With DFT (r2SCAN), we obtain for ZrTi4In3 (space group P4/mmm) an elastic constant (C11) of 133 GPa, an elastic constant (C12) of 108 GPa, an elastic constant (C13) of 63.0 GPa, an elastic constant (C33) of 144 GPa, an elastic constant (C44) of 61.3 GPa and an elastic constant (C66) of 93.8 GPa.
With r2SCAN+rVV10, we obtain for C₃H₁₅Cl₃MnNO₃P (space group P2₁, no. 4) an elastic constant (C46) of -1.5 GPa.
With DFT (r2SCAN), we obtain for ordered Ba₀.₅Ca₁.₅Ga (space group Cmmm, no. 65) an elastic constant (C44) of 10.1 GPa, an elastic constant (C55) of 26.2 GPa and an elastic constant (C66) of 10.6 GPa.
Calculations on AuLaSrSe₃ (space group Cmcm, no. 63) with r2SCAN+rVV10 yield an elastic constant (C11) of 104 GPa, an elastic constant (C12) of 37.5 GPa, an elastic constant (C13) of 23.9 GPa, an elastic constant (C22) of 70.7 GPa, an elastic constant (C23) of 34.3 GPa and an elastic constant (C33) of 85.7 GPa.
Calculations on Ca2Ag7Al3 (space group P2/m) with DFT (r2SCAN) yield an elastic constant (C11) of 114 GPa, an elastic constant (C12) of 57.1 GPa, an elastic constant (C13) of 49.9 GPa, an elastic constant (C22) of 155 GPa, an elastic constant (C23) of 54.8 GPa and an elastic constant (C33) of 120 GPa.
With DFT (r2SCAN), we obtain for PdPrSi (space group P2₁/c, no. 14) an elastic constant (C46) of 2.6 GPa.
Calculations on AuCu3-type Pt₃Lu with DFT (r2SCAN) yield an elastic constant (C11) of 290 GPa, an elastic constant (C12) of 158 GPa and an elastic constant (C44) of 104 GPa.
Calculations on ordered Mg₀.₇₅Cd₀.₂₅O (space group Pmmm, no. 47) with DFT (r2SCAN) yield an elastic constant (C44) of 109 GPa, an elastic constant (C55) of 79.3 GPa and an elastic constant (C66) of 112 GPa.
Calculations on Re₂O₄Cl₅ (space group P1, no. 1) with r2SCAN+rVV10 yield an elastic constant (C44) of 9.2 GPa, an elastic constant (C55) of 7.5 GPa, an elastic constant (C66) of 5.1 GPa, an elastic constant (C14) of -0.4 GPa, an elastic constant (C15) of 2.5 GPa and an elastic constant (C16) of 0.9 GPa.
With DFT (r2SCAN), we obtain for Zn₆RhTi (space group P-6m2, no. 187) an elastic constant (C11) of 179 GPa, an elastic constant (C12) of 118 GPa, an elastic constant (C13) of 83.0 GPa, an elastic constant (C33) of 233 GPa and an elastic constant (C44) of 60.9 GPa.
With r2SCAN+rVV10, we obtain for CuK₅As₂ (space group P6₃/mmc, no. 194) (remark: elastically unstable) an elastic constant (C11) of 35.8 GPa, an elastic constant (C12) of 15.8 GPa, an elastic constant (C13) of 5.5 GPa, an elastic constant (C33) of 51.4 GPa and an elastic constant (C44) of -0.7 GPa.
With r2SCAN+rVV10, we obtain for Sc₃AsTe₃ (space group P6₃/m, no. 176) an elastic constant (C11) of 67.8 GPa, an elastic constant (C12) of 21.7 GPa, an elastic constant (C13) of 20.9 GPa, an elastic constant (C33) of 97.4 GPa and an elastic constant (C44) of 27.7 GPa.